r2SCAN+rVV10 with HSE06 band edges predicts that R-3m PdCoO2(01-12) on C2/m Ga2O3(100) (remark: this method failed a lab check: a barrier's change between two metals on one substrate) has an electron Schottky barrier of 0.63 eV and a hole Schottky barrier of 3.54 eV. When PdCoO2 on Ga2O3 (β) is measured, the Schottky barrier for electrons is 1.8 eV (single crystal, (-201) face, approximate, polar interface).
r2SCAN+rVV10 gives NaBrO₂·3H₂O in P1̄ a mean Bader basin volume V_Bader of Na of 8.1 Å³, a mean Bader basin volume V_Bader of H of 1.8 Å³, a mean Bader basin volume V_Bader of Br of 24.6 Å³ and a mean Bader basin volume V_Bader of O of 17.7 Å³.
r²SCAN gives Co3Ir5 in C2/c a theoretical density of 17.97 g/cm3, a cohesive energy per atom of 6.18 eV atom⁻¹ and a D(E_F) of 0.89 per eV per atom.
r²SCAN gives Ni2SnP in Pnma a mean Bader basin volume V_Bader of Ni of 11.7 Å³, a mean Bader basin volume V_Bader of Sn of 19.8 Å³ and a mean Bader basin volume V_Bader of P of 14.8 Å³.
r²SCAN predicts that ZrNiRhGa in I-4m2 has a ⟨q_Bader⟩(Zr) of 1.59 e, a ⟨q_Bader⟩(Ni) of -0.49 e, a ⟨q_Bader⟩(Rh) of -1.10 e and a ⟨q_Bader⟩(Ga) of 0.00 e.
r2SCAN with HSE06 band edges gives Al on Ga's site in Zn3GaAlSe6 in R3 a number of unpaired electrons in the +1 charge state of 1 and a number of unpaired electrons in the 0 charge state of 0.00.
DD-r2SCANH predicts that Na₃VB₆O₁₃ in P2₁2₁2₁ (r2SCAN-optimized structure) has a calculated smallest direct band-gap energy E_g,dir of 7.49 eV.
r²SCAN predicts that the (100) facet of β-NaFeO2-type magnesium tin nitride (MgSnN₂ termination above MgSnN₂, from the bulk band edges) has an E_vac − E_CBM of 4.0 eV.
BLYP predicts that Fe5WSi4 in P4/mmm has a DOS within ~0.2 eV of E_F of 0.329 states/eV per atom.
HSE06+D3(BJ) predicts that Cu₂SiO₃ in Cmc2₁ (-0.8% (100) biaxial strain) has a calculated E_g of 2.9 eV.
r2SCAN+rVV10 predicts that amorphous Si65La35 oxynitride with 55% N (remark: a learned potential made the glass) has a harmonic lattice specific heat C_V at 100 K of 0.174 J/g·K, a harmonic lattice specific heat C_V at 150 K of 0.262 J/g·K, a harmonic lattice specific heat C_V at 200 K of 0.336 J/g·K, a harmonic lattice specific heat C_V at 250 K of 0.398 J/g·K, a harmonic lattice specific heat C_V at 300 K of 0.448 J/g·K and a harmonic lattice specific heat C_V at 400 K of 0.520 J/g·K.
PET-OMat-S (machine-learned potential) gives Ta₄ZnAlN₂ in P6̄m2 a lowest Γ-point phonon frequency excluding acoustic modes (imaginary reported as negative) of 54.89 cm-1.